Simulation summary

HSE06 gives HfAl8C7 (R-3m) a computed direct gap E$_g$^dir of 1.31 eV, a computed band gap with SOC of 0.55 eV, a mass density of 4.30 g/cm³ and a formation energy ΔE$_{cp}$ relative to the most competing phases of 10 meV atom⁻¹.